{"formula": "CdTeO3", "sg": "Pnma", "xc": "HSE06, on the structure from r2SCAN, of the electrons alone, at long wavelengths", "Δn (HSE06)": 0.114, "refractive index from the HSE06 hybrid functional": 2.067}